Calculated properties

Calculations on copper silver selenide (AgCuSe) [C2/m] with r2SCAN yield a distance to the convex hull of 8 meV atom⁻¹, an atomization energy per atom of 3.24 eV atom⁻¹, a Fermi-level density of states of 0.05 per eV per atom, an unrenormalized Sommerfeld coefficient γ_0 of 0.33 mJ/(mol K²) and a ρ of 6.93 g/cm^3. Experimentally, AgCuSe (eucairite, orthorhombic) has a density of 7.887 g/cm³ (298 K, X-ray density). Calculations on SrSnS3 [Pnma] with r2SCAN yield a vibrational entropy at 50 K of 16.5 J/(mol K), a vibrational entropy at 100 K of 52.5 J/(mol K), a vibrational entropy at 200 K of 115.5 J/(mol K), a vibrational entropy at 298 K of 160.0 J/(mol K), a vibrational entropy at 600 K of 243.5 J/(mol K) and a vibrational entropy at 1000 K of 306.5 J/(mol K). With r2SCAN+rVV10, we obtain for K3Au3As2 [R-3m] a constant-volume heat capacity at 50 K of 107.2 J/(mol K), a constant-volume heat capacity at 100 K of 160.8 J/(mol K), a constant-volume heat capacity at 200 K of 188.0 J/(mol K), a constant-volume heat capacity at 298 K of 194.4 J/(mol K), a constant-volume heat capacity at 600 K of 198.4 J/(mol K) and a constant-volume heat capacity at 1000 K of 199.2 J/(mol K). Calculations on HoAuGe [P63mc] with r2SCAN (remark: 4f levels left out) yield a distance to the convex hull of 0.0 meV atom⁻¹, a Fermi-level density of states of 0.11 per eV per atom, an unrenormalized Sommerfeld coefficient γ_0 of 0.78 mJ/(mol K²), a ρ of 11.73 g/cm^3 and a SOC-corrected formation energy of -0.921 eV atom⁻¹. With PBEsol+DMFT, we obtain for Zr2TiFe3 [R-3m] a Sommerfeld constant of 57.828 mJ/(mol K²). Calculations on Hf6ZnGa [P4/mmm] with r2SCAN yield a distance to the convex hull of 84 meV atom⁻¹, an atomization energy per atom of 5.48 eV atom⁻¹, a Fermi-level density of states of 0.86 per eV per atom, an unrenormalized Sommerfeld coefficient γ_0 of 16.16 mJ/(mol K²), a ρ of 12.69 g/cm^3 and a SOC-corrected formation energy of -0.161 eV atom⁻¹. With r2SCAN, we obtain for CaAlGe2 [P-3m1] a distance to the convex hull of 14 meV atom⁻¹, an atomization energy per atom of 3.86 eV atom⁻¹, a Fermi-level density of states of 0.07 per eV per atom, an unrenormalized Sommerfeld coefficient γ_0 of 0.68 mJ/(mol K²) and a ρ of 4.00 g/cm^3. Calculations on the (001) surface of IrNiO4 [P2/c] (7.5 Å film) with PBEsol+DMFT yield a Sommerfeld constant of 27.066 mJ/(mol K²). Calculations on Ta2VSnSe8 [P3m1] (under uniaxial strain of -2% in the [11-20] direction) with PBEsol+DMFT yield a Sommerfeld constant of 24.85 mJ/(mol K²). Calculations on Nb4CoNi [I422] with r2SCAN yield a vibrational entropy at 50 K of 12.6 J/(mol K), a vibrational entropy at 100 K of 55.2 J/(mol K), a vibrational entropy at 200 K of 133.2 J/(mol K), a vibrational entropy at 298 K of 187.2 J/(mol K), a vibrational entropy at 600 K of 288.0 J/(mol K) and a vibrational entropy at 1000 K of 363.6 J/(mol K). Calculations on Sc5Co4Ga [P4/mmm] with PBEsol+DMFT yield a Sommerfeld constant of 21.11 mJ/(mol K²). Calculations on Zr4CBi2N [P-3m1] with r2SCAN yield a distance to the convex hull of 90 meV atom⁻¹, an atomization energy per atom of 5.88 eV atom⁻¹, a Fermi-level density of states of 0.46 per eV per atom, an unrenormalized Sommerfeld coefficient γ_0 of 8.72 mJ/(mol K²), a ρ of 9.07 g/cm^3 and a SOC-corrected formation energy of -0.898 eV atom⁻¹.